First-principles data

[r2SCAN with spin–orbit coupling] Fe₂Pt₉Au (P4/mmm): magnetic anisotropy constant K = -0.62 MJ/m³, E_MAE = -0.35 meV per magnetic atom, spin magnetisation = 0.65 T
[r2SCAN with spin–orbit coupling] Y₂CrZnC (P4/mmm): magnetic anisotropy constant K = -0.28 MJ/m³, E_MAE = -0.17 meV per magnetic atom, spin magnetisation = 0.29 T